| Crystal | Space group | Method | Result |
|---|---|---|---|
| orthorhombic CoTiSi | Pnma | r²SCAN | energy above the hull (EAH) 0.0 meV/atom; cohesive energy (E_coh) 5.46 eV/atom; density of states at the Fermi energy 0.45 per eV per atom; Sommerfeld parameter γ from the bare DOS at E_F 3.15 mJ/(mol K²); crystallographic density D_x 5.80 g/cc |
| orthorhombic RuMn3N | Pmmm | r²SCAN | energy above the hull (EAH) 61 meV/atom; cohesive energy (E_coh) 4.45 eV/atom; density of states at the Fermi energy 0.54 per eV per atom; Sommerfeld parameter γ from the bare DOS at E_F 6.40 mJ/(mol K²); crystallographic density D_x 7.85 g/cc |
| hexagonal Ga2Co3Sc | P6/mmm | r²SCAN | energy above the hull (EAH) 62 meV/atom; cohesive energy (E_coh) 4.27 eV/atom; density of states at the Fermi energy 0.60 per eV per atom; Sommerfeld parameter γ from the bare DOS at E_F 8.46 mJ/(mol K²); crystallographic density D_x 7.13 g/cc |
| monoclinic Ga4Ru2Sc3 | C2/m | r²SCAN | energy above the hull (EAH) 40 meV/atom; cohesive energy (E_coh) 4.66 eV/atom; density of states at the Fermi energy 0.32 per eV per atom; Sommerfeld parameter γ from the bare DOS at E_F 6.75 mJ/(mol K²); crystallographic density D_x 6.70 g/cc |
| trigonal LuEu2S3 | P-3m1 | r²SCAN | energy above the hull (EAH) 6 meV/atom; cohesive energy (E_coh) 5.27 eV/atom; density of states at the Fermi energy 0.30 per eV per atom; Sommerfeld parameter γ from the bare DOS at E_F 4.20 mJ/(mol K²); crystallographic density D_x 6.96 g/cc |
| monoclinic Nb3CaO8 | Cm | r²SCAN | energy above the hull (EAH) 97 meV/atom; cohesive energy (E_coh) 6.62 eV/atom; density of states at the Fermi energy 0.09 per eV per atom; Sommerfeld parameter γ from the bare DOS at E_F 2.4 mJ/(mol K²); crystallographic density D_x 4.30 g/cc |
| monoclinic CoZrSc4 | C2/m | r²SCAN | energy above the hull (EAH) 57 meV/atom; cohesive energy (E_coh) 4.48 eV/atom; density of states at the Fermi energy 0.88 per eV per atom; Sommerfeld parameter γ from the bare DOS at E_F 12.48 mJ/(mol K²); crystallographic density D_x 4.26 g/cc |
| YHfSn | P4/nmm | r²SCAN | energy above the hull (EAH) 17 meV/atom; cohesive energy (E_coh) 5.21 eV/atom; density of states at the Fermi energy 0.57 per eV per atom; Sommerfeld parameter γ from the bare DOS at E_F 4.05 mJ/(mol K²); crystallographic density D_x 8.28 g/cc; E_form (SOC) -0.629 eV/atom |
| hexagonal GaY4C2S | P-6m2 | r²SCAN | energy above the hull (EAH) 112 meV/atom; cohesive energy (E_coh) 5.66 eV/atom; density of states at the Fermi energy 0.54 per eV per atom; Sommerfeld parameter γ from the bare DOS at E_F 10.24 mJ/(mol K²); crystallographic density D_x 4.88 g/cc |
| TiIr2Zn | P4/mmm | r²SCAN | energy above the hull (EAH) 39 meV/atom; cohesive energy (E_coh) 5.86 eV/atom; density of states at the Fermi energy 0.34 per eV per atom; Sommerfeld parameter γ from the bare DOS at E_F 3.20 mJ/(mol K²); crystallographic density D_x 14.6 g/cc; E_form (SOC) -0.744 eV/atom |
| monoclinic Al5In | C2/m | r²SCAN | energy above the hull (EAH) 115 meV/atom; cohesive energy (E_coh) 3.28 eV/atom; density of states at the Fermi energy 0.38 per eV per atom; Sommerfeld parameter γ from the bare DOS at E_F 5.34 mJ/(mol K²); crystallographic density D_x 3.91 g/cc |
| BaAgZnSb2 | I-4m2 | r2SCAN+rVV10 | energy above the hull (EAH) 86 meV/atom; cohesive energy (E_coh) 3.07 eV/atom; density of states at the Fermi energy 0.34 per eV per atom; Sommerfeld parameter γ from the bare DOS at E_F 4.05 mJ/(mol K²); crystallographic density D_x 6.80 g/cc; E_form (SOC) -0.543 eV/atom |